Computed values

Task: estimate the DFT (r2SCAN) result for Sc6IrGa2 in Immm.
Answer: net moment 0.03 μB per atom

Q: What does DFT (r2SCAN) give for Zr3Pd4Bi4 in P-43m?
A: The net moment is 0.00 μB per atom.

Task: estimate the DFT (r2SCAN) result for Ba3ScInN4 in P21/m.
Answer: net moment 0.00 μB per atom

Q: What does r2SCAN+U give for tetragonal Rb<sub>4</sub>U<sub>3</sub>NpO<sub>12</sub> in I4/mmm?
A: The net moment is 0.00 μB per atom.

Task: estimate the DFT (r2SCAN) result for tetragonal Zr<sub>2</sub>MnGa<sub>2</sub> in P4/mbm.
Answer: net moment 0.00 μB per atom

Task: estimate the MS-B86bl result for BaLaFe2O5 in P4/mmm (spins alternating (001) planes).
Answer: net moment 0.02 μB per atom

Q: What does r2SCAN+rVV10 give for rhombohedral GdThAs<sub>2</sub> in R-3m?
A: The net moment is 0.00 μB per atom.

Task: estimate the DFT (r2SCAN) result for trigonal Rb<sub>2</sub>LiFeH<sub>6</sub> in P-3m1.
Answer: net moment 0.00 μB per atom

Task: estimate the DFT (r2SCAN) result for Hf2Fe3Al in P63/mmc.
Answer: net moment 0.00 μB per atom

Q: What does DFT (r2SCAN) give for KAmO4 in C2/c?
A: The net moment is 0.00 μB per atom.

Q: What does DFT (r2SCAN) give for Sc4Co3Cu in P4/mmm?
A: The net moment is 0.16 μB per atom.

Q: What does DFT (PBEsol) give for rhombohedral FrCrS<sub>2</sub> in R-3m (collinear uudd ordering)?
A: The net moment is 0.00 μB per atom.